DFT results

According to rev-vdW-DF2, Bi7PS12 (Pm) has a cell volume V of 491.5 Å³ and a number of formula units Z of 1.

At the r2SCAN level, YPd2Au (P4/mmm) shows a volume of the conventional unit cell of 71.24 Å³, a number of formula units Z of 1 and a volume per atom of 17.81 Å³.

According to LDA, wurtzite-derived ZnSiN2 has a unit-cell volume of 159.6 Å³ and a number of formula units Z of 4.

According to PET-OMAD-S (machine-learned potential), In3Sb (Pmm2) (remark: doubtful: it relaxed to a cell whose proportions differ from the given one's by over 8%) has a unit cell volume of 104.4 Å³ and a number of atoms in the cell of 4.

At the r2SCAN level, Ru2AuAl3 (P4/mmm) shows a unit-cell volume (6 atoms) of 84.21 Å³ and a volume per atom of 14.04 Å³.

At the PBEsol level, Pt3Pd2 (C2/m) shows a unit-cell volume of 147.8 Å³, a number of atoms in the cell of 10 and a volume per atom of 14.78 Å³.

At the r2SCAN level, La3Te2S (I4/mmm) shows a unit-cell volume (Z = 2) of 377.7 Å³ and a volume per atom of 31.48 Å³.

According to r2SCAN, TiTaN (P4/nmm) has a conventional cell volume (6 atoms) of 75.96 Å³ and a volume per atom of 12.66 Å³.

At the mBEEF level, Ag2HgSiS3Te (Cm) shows a cell volume (Z = 2) of 400.4 Å³.

According to PBE+D3(BJ), Ti2WMoS8 (Pmm2) has a cell volume of 212.5 Å³ and a number of formula units Z of 1.

According to r2SCAN, rhombohedral BaBiO3 (R-3) has a cell volume (hexagonal axes, 30 atoms) of 497.3 Å³.

According to r2SCAN, Au2ScRuO6 (C2) has a volume of the unit cell (Z = 4) of 530.8 Å³ and a volume per atom of 13.27 Å³.

According to PET-OMAD-S (machine-learned potential), PbSiC2 (R3m) has a unit-cell volume (hexagonal axes) of 168.0 Å³, a number of formula units Z of 3 and a volume per atom of 14.00 Å³.

According to PBEsol, LuNi2P2 (P-3m1) has a unit cell volume (Z = 1) of 73.51 Å³.

At the LDA level, SnF4 (I4/mmm) shows a conventional cell volume (10 atoms) of 122.0 Å³ and a volume per atom of 12.20 Å³.

According to HSE06, Ta5Ag (C2/m) has a cell volume V of 216.1 Å³ and a number of atoms in the cell of 12.

At the PBEsol level, Sc6SiN4 (I4/mmm) shows a unit cell volume (22 atoms) of 290.8 Å³.

According to MS0, ZrZnIn (P63/mmc) has a unit cell volume of 115.5 Å³ and a number of formula units Z of 2.

According to PBE+D3(BJ), Pt3TeSe5 (R3) has a cell volume V (hexagonal axes, 27 atoms) of 554.8 Å³.

At the PET-OMAD-S (machine-learned potential) level, MgHgZnTe3 (P3m1) shows a unit cell volume of 191.5 Å³, a number of atoms in the cell of 6 and a volume per atom of 31.92 Å³.

At the r2SCAN level, Nb3GeN (Cmcm) shows a cell volume V of 289.6 Å³, a number of atoms in the cell of 20 and a volume per atom of 14.48 Å³.

According to r2SCAN+rVV10, C17H15BrO3 (P-1) has a conventional cell volume (Z = 2) of 690.5 Å³.

At the r2SCAN level, YNi4Ge (Cmmm) shows a volume of the unit cell of 164.9 Å³ and a number of atoms in the cell of 12.

According to Stillinger-Weber (force field), ZnHgSTe (Pmm2) has a volume of the unit cell of 208.8 Å³, a number of formula units Z of 2 and a volume per atom of 26.10 Å³.